First-principles data

crystal & symmetry & theory & result \\
\hline
RbZr2OTeSe & P4/mmm & r2SCAN+rVV10 & specific surface energy of the easiest face in its most favourable termination 0.35 J/m2; Φ (lowest-energy face, lowest-energy termination) 1.31 eV \\
ZrIrSi & Pnma & r2SCAN meta-GGA & specific surface energy of the easiest face in its most favourable termination 2.18 J/m2 \\